Q: What does self-consistent phonons (a learned potential corrected by r2SCAN, on DFT's structure as the potential relaxed it when warm) give for Al2ZnGeN4 (I-42m, no. 121)?
A: The vibrational entropy at 600 K by SCPH in a potential corrected to r2SCAN is 214.4 J/(mol K), the vibrational contribution to the free energy at 600 K by SCPH with an interatomic potential corrected to the r2SCAN level is 7.7 meV per atom, the volume at 600 K from SCPH with an r2SCAN-corrected machine-learned potential is 10.99 Å³/atom and the anharmonicity score σ^A at 600 K from SCPH using an r2SCAN-corrected MLIP is 0.217.